Calculated properties

CsLiCdO2 (P3m1) by optB86b-vdW -> hole mass (harmonic mean over directions) 1.085 m_e
SnZnSe2 (R3m), 1 GPa by rVV10 -> lowest optical phonon at the zone centre (negative if imaginary) 33.76 cm⁻¹
Y2Zn2TaN5 (R-3m) by DFT-r2SCAN -> formation energy -1.1 eV/atom
CaLaY2As4 (P2/m) by r²SCAN+rVV10 -> interband ε2 (3 eV) 5.7, interband ε2 (5 eV) 8.8